Simulation summary

1. Fe₂Co (space group P6̄m2), substitutional Ni on the Co site, doped with 12.5% nickel: r2SCAN (remark: doubtful: the cells may be in different spin or electronic states, so their differences needn't come from the stated change) density of states within about 0.4 eV of the Fermi energy 1.024 states/eV per atom, net spin magnetisation per cell 52.75 μB
2. YScAgIn (space group F4̄3m): r²SCAN+SOC density of states within about 0.4 eV of the Fermi energy 0.732 states/eV per atom
3. Pd₄Ag₂ZnHg (space group Pmma), 2:2 superlattice: HSE12s density of states within about 0.4 eV of the Fermi energy 0.207 states/eV per atom
4. La₆Sn₂Te₃S (space group P1̄), neutral La vacancy (next to 3 Sn and 3 Te), periodic cell with 36 atoms: PBEsol density of states within about 0.4 eV of the Fermi energy 0.502 states/eV per atom
5. Cr5B3 (space group I4/mcm), +1.12% shear strain between [001] and [100]: HSE06 density of states within about 0.4 eV of the Fermi energy 0.518 states/eV per atom, energy difference ΔE with respect to the unstrained lattice 0.825 meV per atom, shear stress component 2.663 GPa
6. Hf₂MoIn (space group Cmmm): PBEsol density of states within about 0.4 eV of the Fermi energy 0.576 states/eV per atom
7. CaNi₂P₂ (space group Fmmm), fixed SmNi₂P₂ cell: AM05+U density of states within about 0.4 eV of the Fermi energy 0.516 states/eV per atom
8. Ge6Si5C (space group Pmm2), In substituting for Si (site 2 of 5), 1 in 20: LDA density of states within about 0.4 eV of the Fermi energy 0.105 states/eV per atom
9. Ti₈Al₃ (space group C2/m): BEEF-vdW density of states within about 0.4 eV of the Fermi energy 1.113 states/eV per atom
10. Sr₂InAs₂ (space group Cc), neutral In vacancy, periodic cell with 30 atoms: PBEsol density of states within about 0.4 eV of the Fermi energy 0.221 states/eV per atom
11. Pt₄S₃Se₃Te₂ (space group Cm), +5.4% shear deformation between [100] and [010]: rev-vdW-DF2 density of states within about 0.4 eV of the Fermi energy 0.363 states/eV per atom, energy difference ΔE with respect to the unstrained lattice 9.236 meV per atom, shear stress component 2.615 GPa
12. TaNbW₆ (space group P4/mmm): HSE06 density of states within about 0.4 eV of the Fermi energy 0.336 states/eV per atom